When Cu2CaO4 (No. 88) is calculated with HSE06, the ΔHf is -1.24 eV per atom.